ZrSn2S5Se (space group P3m1)
functional: r²SCAN+rVV10
unit cell volume: 211.5 Å³
number of atoms in the cell: 9

Nb2RuCo (space group P4/mmm)
functional: MACE-MPA-0 (machine-learned potential)
remark: not the ground state
volume of the unit cell (4 atoms): 61.45 Å³

SrPdNiZn5 (space group Imm2)
functional: PBEsol
unit cell volume: 276.4 Å³
number of formula units Z: 2
volume per atom: 17.28 Å³

Zn2WMoO6 (space group P21/c)
functional: r²SCAN+U
unit cell volume (20 atoms): 216.6 Å³

Mg2Si2As3P (space group C2)
functional: r2SCAN
unit-cell volume: 363.5 Å³
number of formula units Z: 2

HgTiVI6 (space group P312)
functional: r²SCAN+U+rVV10
unit-cell volume: 355.0 Å³
number of formula units Z: 1

K3TaTe4 (space group I-43m)
functional: r2SCAN
cell volume V: 631.9 Å³
number of formula units Z: 2

rock salt YAs (space group Fm-3m)
functional: r2SCAN
unit-cell volume (8 atoms): 197.6 Å³
volume per atom: 24.70 Å³

CuInUS3 (space group Cmcm)
functional: r²SCAN+rVV10
unit-cell volume: 555.6 Å³
number of formula units Z: 4

Ti6HfSiC4 (space group P-6m2)
functional: r²SCAN+rVV10+SOC
volume of the conventional unit cell: 152.7 Å³
number of atoms in the cell: 12
volume per atom: 12.73 Å³

VMoN2 (space group P-6m2)
functional: PBEsol
unit cell volume: 36.57 Å³
number of formula units Z: 1

PbSiGe2 (space group Pmn21)
functional: PBEsol
cell volume V (8 atoms): 206.4 Å³

ScPt6In (space group P4/mmm)
functional: PET-OMat-S (machine-learned potential)
volume of the conventional unit cell (Z = 1): 130.7 Å³

ZnHg5S6 (space group Pm)
functional: Stillinger-Weber (force field)
unit cell volume (12 atoms): 290.1 Å³

Zn2NI (space group Pnma)
functional: r2SCAN
unit cell volume: 316.8 Å³
number of atoms in the cell: 16

Hf3GeO8 (space group P4/mmm)
functional: PBE
unit-cell volume: 128.6 Å³
number of atoms in the cell: 12

VCrFeGe (space group F-43m)
functional: r2SCAN
volume of the conventional unit cell (Z = 4): 191.5 Å³

Rb3CoH6 (space group Fm-3m)
functional: r2SCAN
unit cell volume (Z = 4): 613.7 Å³

ZrWO5 (space group Pm)
functional: PBEsol
cell volume V: 95.47 Å³
number of formula units Z: 1
volume per atom: 13.64 Å³

Hf4Zr2In3N3 (space group C2/c)
functional: r2SCAN
cell volume (Z = 4): 815.0 Å³
volume per atom: 16.98 Å³

Mo2CAl (space group P-6m2)
functional: LDA
volume of the conventional unit cell (Z = 1): 50.83 Å³

Lu2MgTaO5N (space group P21)
functional: r²SCANh
cell volume: 230.4 Å³
number of atoms in the cell: 20

wurtzite BP
functional: PBEsol
unit cell volume (Z = 2): 46.25 Å³

2H-CuAlO2
functional: PBEsol+D3
volume of the unit cell: 78.31 Å³
number of formula units Z: 2
volume per atom: 9.789 Å³

C2Si5 (space group R3m)
functional: PBEsol
volume of the conventional unit cell (hexagonal axes): 612.1 Å³
number of atoms in the cell: 42

Ni2PdAgIn2 (space group Amm2)
functional: MACE-MPA-0 (machine-learned potential)
volume of the unit cell (Z = 2): 222.3 Å³

K3CePu2S6 (space group C2/m)
functional: r²SCAN+rVV10
unit-cell volume (Z = 2): 652.3 Å³
volume per atom: 27.18 Å³

Ta2NbN3 (space group P-62m)
functional: PBEsol
unit cell volume: 135.0 Å³
number of atoms in the cell: 12

CsGeFBr2 (space group P21/m)
functional: r²SCANh+SOC
unit cell volume: 301.7 Å³
number of atoms in the cell: 10

Sc2MgN (space group P63/mmc)
functional: r2SCAN
unit-cell volume (8 atoms): 142.6 Å³

Zr3O (space group R-3c)
functional: PBEsol
cell volume V (hexagonal axes): 418.4 Å³
number of atoms in the cell: 24

TaFe4Pd (space group F-43m)
functional: r2SCAN
cell volume V (Z = 4): 314.1 Å³